Computed values

At the r2SCAN+rVV10 level, monoclinic Hf$_{3}$Te$_{4}$ in C2/m, monoclinic shows a DOS at the Fermi level of 0.41 per eV per atom.

At the r2SCAN with HSE06 band edges level, interstitial Be in CdBeSe2 in Pna21 (remark: further charges may be stable) shows a no. of unpaired e⁻ (charge +2) of 0.00, a no. of unpaired e⁻ (charge +1) of 1 and a no. of unpaired e⁻ (charge -1) of 1.

According to r2SCAN+U, monoclinic CaNi$_{2}$O$_{4}$ in C2/m, monoclinic has a spin splitting between the valence band edges of 0.88 eV and an opposite-spin conduction band edge above the CBM of 1.48 eV.

At the GW (G₀W₀@r2SCAN) level, Mg2Cd2HgTe5 in R3m (-1.2% biaxial strain in the (0001) plane) shows a calculated E$_{gap}$ of 1.5 eV.